First-principles data

1. Ho3Os (Pnma): r²SCAN unit cell volume 413.8 Å³, number of atoms in the cell 16, volume per atom 25.86 Å³